First-principles data

RbThSnP3 [Cmcm]
functional: r2SCAN+rVV10
conventional cell volume: 720.7 Å³
number of formula units Z: 4

FeCo2Ni [#139]
functional: SevenNet-l3i5 (machine-learned potential)
unit-cell volume: 85.02 Å³
number of atoms in the cell: 8
volume per atom: 10.63 Å³